Computed values

HfZrCSb [P-3m1], neutral native C interstitial, pure-element reservoirs, 32-atom supercell; SG4 (remark: doubtful: it includes the strain energy of another functional's geometry); formation energy: 1.9 eV
CuZnGe2O6 [C2/c]; r²SCAN+U; formation energy: -1.6 eV per atom
C18H26Mo4N6O14 [P-1]; r²SCAN+rVV10 shifted to the HSE06 gap; onset of direct absorption at 1 per μm: 4.34 eV; theoretical onset above band gap: 0.51 eV; onset of direct absorption at 10 per μm: 4.95 eV; direct absorption at 589 nm: 0.00 per μm; efficiency of an ideal solar cell 0.5 μm thick by direct absorption: 0.0 %
CaAu8Al4 [I4/mmm]; r2SCAN meta-GGA; nearest neighbours (Au–Al): 2.68 Å; nearest neighbours (Ca–Au): 2.94 Å
Sr4NiRh3O12 [Im-3m]; r²SCAN+U; states at the Fermi level: 0.29 per eV per atom
CaRuO4 [P-1]; r2SCAN meta-GGA; rms displacement along one axis at 0 K (Ca): 0.050 Å; rms displacement along one axis at 0 K (Ru): 0.035 Å; rms displacement along one axis at 0 K (O): 0.060 Å
BaAg4In [F-43m]; r2SCAN meta-GGA; electrons per atom (filled shells, In 5p): 2.8; band centre from the Fermi level (filled shells, In 5p): -1.80 eV
ZrIrPtIn [I-4m2]; r2SCAN meta-GGA; states at Fermi level with spin-orbit coupling: 0.11 per eV per atom
La6Ge2Si [Immm]; r2SCAN meta-GGA; electrons per atom (filled shells, Ge 4p): 2.8; band centre from the Fermi level (filled shells, Ge 4p): -2.15 eV; electrons per atom (filled shells, Si 3p): 2.9; band centre from the Fermi level (filled shells, Si 3p): -1.88 eV
Ag2GaAlSe4 [I-4], Mg on Ga's site; r²SCAN+rVV10 with HSE06 band edges; unpaired electrons (charge 0): 1; unpaired electrons (charge -1): 0.00
CaY2Cu9 [R-3m]; r2SCAN meta-GGA; mean Bader charge (Ca): 1.38 e; mean Bader charge (Y): 1.51 e; mean Bader charge (Cu): -0.49 e
NaAcCoO4 [P21/m]; HSE06 hybrid DFT; theoretical least direct gap: 3.15 eV; theoretical band gap with spin-orbit coupling: 3.14 eV
CaLaNS [R3m], holes; r²SCAN with spin–orbit coupling; Seebeck coefficient at 300 K (doping 1e+18 per cm³): 760 μV/K; Seebeck coefficient at 300 K (doping 1e+19 per cm³): 562 μV/K; Seebeck coefficient at 300 K (doping 1e+20 per cm³): 364 μV/K; Seebeck coefficient at 300 K (doping 1e+21 per cm³): 177 μV/K
CdZn4Se4Te [Imm2]; DFT (PBEsol) (remark: without LO-TO splitting); highest zone-center phonon: 227 cm⁻¹
Mg14NiVO16 [Pmmm]; r²SCAN+U; volume: 9 Å³ per atom
HfO2–Al2O3–ZrO2 glass (60 mol% HfO2, 25 mol% Al2O3, 15 mol% ZrO2); r²SCAN+rVV10 (remark: a learned potential made the glass); harmonic heat capacity (500 K): 0.446 J/(g K); harmonic heat capacity (600 K): 0.464 J/(g K)